{"compound": "trigonal CuMn2O6", "space_group": "P-31m, trigonal", "method": "PBEsol+DMFT at 600 K, paramagnetic", "largest DMFT instantaneous on-site magnetic moment (z component) [μB]": 2.70, "maximum persistent local magnetic moment along one axis in the paramagnetic state (DMFT) [μB]": 2.2, "band gap of the paramagnetic state from DMFT [eV]": 0.0}
{"compound": "spinel Lu2MnSe4", "method": "PBEsol+DMFT at 600 K, paramagnetic", "largest DMFT instantaneous on-site magnetic moment (z component) [μB]": 4.82, "maximum persistent local magnetic moment along one axis in the paramagnetic state (DMFT) [μB]": 4.8, "paramagnetic DFT+DMFT gap [eV]": 1.8}